WC predicts that Pd5AuP [P4/mmm] has a unit cell volume (Z = 1) of 105.6 Å³.
GFN1-xTB (tight binding) predicts that In6AsP5 [P31m] has a unit cell volume (Z = 1) of 322.3 Å³.
r²SCAN gives TiPt9Cu2 [P4/mmm] a unit cell volume (12 atoms) of 175.6 Å³ and a volume per atom of 14.63 Å³.
PBEsol gives TaMoN2 [P321] a unit cell volume (12 atoms) of 131.2 Å³.
r2SCAN+rVV10 predicts that NiSi [Pmmn] has a unit cell volume of 45.02 Å³ and a number of atoms in the cell of 4.
r2SCAN+U gives RhVF6 [R-3] a unit cell volume (hexagonal axes, 24 atoms) of 288.0 Å³.
EAM (force field) gives NiAlCu3 [Cm] a unit cell volume of 125.5 Å³, a number of formula units Z of 2 and a volume per atom of 12.55 Å³.
MEAM (force field) predicts that TiCo [Pm-3m] has a unit cell volume (2 atoms) of 24.93 Å³.
PBE predicts that Ba2TiO4 [I4/mmm] has a unit cell volume of 221.1 Å³, a number of atoms in the cell of 14 and a volume per atom of 15.79 Å³.
LDA predicts that SI2 [P42/mnm] has a unit cell volume (Z = 2) of 209.4 Å³.
r²SCAN predicts that TbRe2 [P6_3/mmc] has a unit cell volume (12 atoms) of 223.2 Å³.
r²SCAN predicts that In2PSb [R3m] has a unit cell volume (hexagonal axes, 12 atoms) of 363.9 Å³.